Simulation summary

r²SCAN gives PdIrVS4 (Imma, no. 74) an energy above hull of 95 meV/atom, a cohesive energy of 4.63 eV/atom, a states at Fermi level of 0.53 per eV per atom, an unenhanced Sommerfeld coefficient of 8.68 mJ/(mol K²), a density of 6.46 g/cm³ and a formation energy with spin-orbit coupling of -0.668 eV/atom. r²SCAN predicts that MnPt8 (I4/mmm, no. 139) has an energy above hull of 0.0 meV/atom, a cohesive energy of 5.65 eV/atom, a states at Fermi level of 0.87 per eV per atom, an unenhanced Sommerfeld coefficient of 18.45 mJ/(mol K²), a density of 19.69 g/cm³ and a formation energy with spin-orbit coupling of -0.234 eV/atom. r2SCAN+rVV10 gives Tl2Np2TiS6 (C2/m, no. 12) an energy above hull of 68 meV/atom, a cohesive energy of 4.91 eV/atom, a states at Fermi level of 0.06 per eV per atom, an unenhanced Sommerfeld coefficient of 1.4 mJ/(mol K²), a density of 6.42 g/cm³ and a formation energy with spin-orbit coupling of -1.399 eV/atom. r²SCAN predicts that Sr4PdAg3 (Pmm2, no. 25) has an energy above hull of 6 meV/atom, a cohesive energy of 2.86 eV/atom, a states at Fermi level of 0.51 per eV per atom, an unenhanced Sommerfeld coefficient of 9.52 mJ/(mol K²) and a density of 5.31 g/cm³. r²SCAN gives Zr3PdPt2ZnAl2 (Amm2, no. 38) an energy above hull of 0.0 meV/atom, a cohesive energy of 5.55 eV/atom, a states at Fermi level of 0.51 per eV per atom, an unenhanced Sommerfeld coefficient of 10.80 mJ/(mol K²), a density of 9.34 g/cm³ and a formation energy with spin-orbit coupling of -0.973 eV/atom. r²SCAN predicts that Zr2Mo (Cmcm) has an energy above hull of 104 meV/atom, a cohesive energy of 5.63 eV/atom, a states at Fermi level of 1.02 per eV per atom, an unenhanced Sommerfeld coefficient of 7.17 mJ/(mol K²) and a density of 7.57 g/cm³. r²SCAN gives MnV3Se6 (R3, no. 146) an energy above hull of 46 meV/atom, a cohesive energy of 4.15 eV/atom, a states at Fermi level of 0.17 per eV per atom, an unenhanced Sommerfeld coefficient of 3.9 mJ/(mol K²) and a density of 5.55 g/cm³. r²SCAN gives YMn4B4 (P2/c, no. 13) an energy above hull of 78 meV/atom, a cohesive energy of 5.02 eV/atom, a states at Fermi level of 0.33 per eV per atom, an unenhanced Sommerfeld coefficient of 7.11 mJ/(mol K²) and a density of 5.90 g/cm³. r²SCAN gives Y16Mg3Rh4Al (R3m, no. 160) an energy above hull of 0.0 meV/atom, a cohesive energy of 4.45 eV/atom, a states at Fermi level of 0.73 per eV per atom, an unenhanced Sommerfeld coefficient of 41.3 mJ/(mol K²) and a density of 4.97 g/cm³. r²SCAN gives Ti3Ni2Cu3 (P-62m, no. 189) an energy above hull of 60 meV/atom, a cohesive energy of 4.59 eV/atom, a states at Fermi level of 0.52 per eV per atom, an unenhanced Sommerfeld coefficient of 9.84 mJ/(mol K²) and a density of 6.97 g/cm³. r²SCAN predicts that Y2HfPt3Si4 (P-4m2, no. 115) has an energy above hull of 81 meV/atom, a cohesive energy of 6.11 eV/atom, a states at Fermi level of 0.32 per eV per atom, an unenhanced Sommerfeld coefficient of 7.6 mJ/(mol K²), a density of 9.70 g/cm³ and a formation energy with spin-orbit coupling of -1.078 eV/atom. r²SCAN gives Ag5ZnAl6 (C2/m, no. 12) an energy above hull of 33 meV/atom, a cohesive energy of 3.12 eV/atom, a states at Fermi level of 0.32 per eV per atom, an unenhanced Sommerfeld coefficient of 9.0 mJ/(mol K²) and a density of 6.52 g/cm³. r²SCAN predicts that HfPt6Cu (P4/mmm, no. 123) has an energy above hull of 0.0 meV/atom, a cohesive energy of 6.20 eV/atom, a states at Fermi level of 0.88 per eV per atom, an unenhanced Sommerfeld coefficient of 16.64 mJ/(mol K²), a density of 19.22 g/cm³ and a formation energy with spin-orbit coupling of -0.630 eV/atom. r²SCAN predicts that ScCu5Al7 (Imm2, no. 44) has an energy above hull of 0.0 meV/atom, a cohesive energy of 4.09 eV/atom, a states at Fermi level of 0.23 per eV per atom, an unenhanced Sommerfeld coefficient of 7.2 mJ/(mol K²) and a density of 4.96 g/cm³. r²SCAN predicts that Pt2Ag3Au2 (C2/m, no. 12) has an energy above hull of 50 meV/atom, a cohesive energy of 3.86 eV/atom, a states at Fermi level of 0.28 per eV per atom, an unenhanced Sommerfeld coefficient of 4.69 mJ/(mol K²), a density of 15.77 g/cm³ and a formation energy with spin-orbit coupling of -0.017 eV/atom. r²SCAN predicts that Ti2MoGa3 (Cmmm, no. 65) has an energy above hull of 45 meV/atom, a cohesive energy of 4.33 eV/atom, a states at Fermi level of 0.32 per eV per atom, an unenhanced Sommerfeld coefficient of 4.44 mJ/(mol K²) and a density of 7.20 g/cm³. r²SCAN predicts that ZrTa (P4/nmm) has an energy above hull of 101 meV/atom, a cohesive energy of 6.73 eV/atom, a states at Fermi level of 1.23 per eV per atom, an unenhanced Sommerfeld coefficient of 5.82 mJ/(mol K²), a density of 10.98 g/cm³ and a formation energy with spin-orbit coupling of 0.096 eV/atom. r2SCAN+rVV10 predicts that InPo (R3m) has an energy above hull of 0.0 meV/atom, a cohesive energy of 2.84 eV/atom, a states at Fermi level of 0.003 per eV per atom, an unenhanced Sommerfeld coefficient of 0.012 mJ/(mol K²), a density of 7.08 g/cm³ and a formation energy with spin-orbit coupling of -0.220 eV/atom. r2SCAN+rVV10 gives Y4Sb2AsS (P2/m, no. 10) an energy above hull of 36 meV/atom, a cohesive energy of 5.36 eV/atom, a states at Fermi level of 0.23 per eV per atom, an unenhanced Sommerfeld coefficient of 4.40 mJ/(mol K²), a density of 5.63 g/cm³ and a formation energy with spin-orbit coupling of -1.719 eV/atom. r²SCAN predicts that V2Pd9Pt (P4/mmm, no. 123) has an energy above hull of 40 meV/atom, a cohesive energy of 4.54 eV/atom, a states at Fermi level of 0.90 per eV per atom, an unenhanced Sommerfeld coefficient of 25.4 mJ/(mol K²), a density of 11.83 g/cm³ and a formation energy with spin-orbit coupling of -0.212 eV/atom. r²SCAN gives Sc3Pd2In (P4/mmm) an energy above hull of 20 meV/atom, a cohesive energy of 4.57 eV/atom, a states at Fermi level of 0.59 per eV per atom, an unenhanced Sommerfeld coefficient of 8.34 mJ/(mol K²) and a density of 6.59 g/cm³. r²SCAN predicts that CaInGaSn (Pmmm, no. 47) has an energy above hull of 109 meV/atom, a cohesive energy of 3.00 eV/atom, a states at Fermi level of 0.40 per eV per atom, an unenhanced Sommerfeld coefficient of 3.72 mJ/(mol K²), a density of 5.88 g/cm³ and a formation energy with spin-orbit coupling of -0.351 eV/atom. r²SCAN gives Y16Ru5In14 (P2/m, no. 10) an energy above hull of 0.0 meV/atom, a cohesive energy of 4.34 eV/atom, a states at Fermi level of 0.58 per eV per atom, an unenhanced Sommerfeld coefficient of 48.0 mJ/(mol K²) and a density of 6.80 g/cm³. r²SCAN predicts that HfZrCoCu (Amm2, no. 38) has an energy above hull of 79 meV/atom, a cohesive energy of 5.38 eV/atom, a states at Fermi level of 0.62 per eV per atom, an unenhanced Sommerfeld coefficient of 5.84 mJ/(mol K²), a density of 9.76 g/cm³ and a formation energy with spin-orbit coupling of -0.214 eV/atom. r²SCAN gives ZrMnC (P-62m, no. 189) an energy above hull of 427 meV/atom, a cohesive energy of 5.75 eV/atom, a states at Fermi level of 0.49 per eV per atom, an unenhanced Sommerfeld coefficient of 3.45 mJ/(mol K²) and a density of 7.14 g/cm³. r²SCAN predicts that Sr2Ag3InAl4 (P-4m2) has an energy above hull of 64 meV/atom, a cohesive energy of 3.18 eV/atom, a states at Fermi level of 0.43 per eV per atom, an unenhanced Sommerfeld coefficient of 10.2 mJ/(mol K²) and a density of 5.31 g/cm³. r²SCAN gives Fe2As3Se (Pm, no. 6) an energy above hull of 31 meV/atom, a cohesive energy of 3.59 eV/atom, a states at Fermi level of 0.20 per eV per atom, an unenhanced Sommerfeld coefficient of 2.76 mJ/(mol K²) and a density of 7.31 g/cm³. r²SCAN gives Zr4Cu2C (Fd-3m, no. 227) an energy above hull of 29 meV/atom, a cohesive energy of 5.84 eV/atom, a states at Fermi level of 0.65 per eV per atom, an unenhanced Sommerfeld coefficient of 10.71 mJ/(mol K²) and a density of 7.04 g/cm³. r2SCAN+rVV10 gives SrIn2Bi2 (Cmcm, no. 63) an energy above hull of 89 meV/atom, a cohesive energy of 2.85 eV/atom, a states at Fermi level of 0.44 per eV per atom, an unenhanced Sommerfeld coefficient of 5.20 mJ/(mol K²), a density of 7.90 g/cm³ and a formation energy with spin-orbit coupling of -0.399 eV/atom. r²SCAN gives PbO2 (Pnma) an energy above hull of 65 meV/atom, a cohesive energy of 3.73 eV/atom, a states at Fermi level of 0.015 per eV per atom, an unenhanced Sommerfeld coefficient of 0.12 mJ/(mol K²), a density of 9.93 g/cm³ and a formation energy with spin-orbit coupling of -0.813 eV/atom. As measured, PbO2 (P42/mnm) has a cohesive energy of 970.7 kJ/mol (298 K). As measured, PbO2 (plattnerite, P42/mnm) has a density of 9.42 g/cm³ (natural mineral). As measured, PbO2 (tetragonal, P42/mnm) has a formation enthalpy of -277.4 kJ/mol (298 K). r²SCAN gives DyCu2Si2 (I4/mmm, no. 139) an energy above hull of 0.0 meV/atom, a states at Fermi level of 0.23 per eV per atom, an unenhanced Sommerfeld coefficient of 2.70 mJ/(mol K²) and a density of 7.42 g/cm³. r²SCAN gives Y2Hf3Zn2 (R3m, no. 160) an energy above hull of 91 meV/atom, a cohesive energy of 4.45 eV/atom, a states at Fermi level of 0.53 per eV per atom, an unenhanced Sommerfeld coefficient of 8.75 mJ/(mol K²), a density of 8.95 g/cm³ and a formation energy with spin-orbit coupling of -0.128 eV/atom.